- SnO(001) on trigonal Si3N4(10-10): r²SCAN+rVV10 with HSE06 band edges VBO (SnO − Si3N4) 1.81 eV, CBO (SnO − Si3N4) -4.09 eV